Simulation summary

| Crystal | Symmetry | Theory | Result |
|---|---|---|---|
| Tl3La3NpS8 | R-3m | r²SCAN+rVV10 | Bader volume averaged over Tl sites 32.2 Å^3; Bader volume averaged over La sites 21.5 Å^3; Bader volume averaged over Np sites 19.2 Å^3; Bader volume averaged over S sites 32.3 Å^3 |
| Ba2IrPd3Sn4 | P-4m2 | r2SCAN | Bader volume averaged over Ba sites 25.8 Å^3; Bader volume averaged over Ir sites 26.2 Å^3; Bader volume averaged over Pd sites 23.6 Å^3; Bader volume averaged over Sn sites 23.3 Å^3 |